Q: What does HSE give for BaCdF4 (space group Cmcm)?
A: The computed lowest direct bandgap is 5.794 eV.

Task: estimate the LAK result for rhombohedral Sc₂SeTe₂ (space group #160).
Answer: computed lowest direct bandgap 1.472 eV